First-principles data

Formula & Space group & Functional & Result \\
\hline
Al$_2$Cu$_9$Ru & P$\bar{3}$m1, #164 & DFT-PBEsol & cell volume (12 atoms) 144.2 Å³ \\
UAsS & P4/nmm, #129 & DFT-r2SCAN & unit-cell volume (Z = 2) 127.7 Å³ \\
AuSc$_3$O & Imma, #74 & r2SCAN+rVV10 & unit-cell volume (Z = 4) 329.4 Å³ \\
BaZn & Pm-3m & r2SCAN+SOC & conventional cell volume (2 atoms) 67.88 Å³; volume per atom 33.94 Å³ \\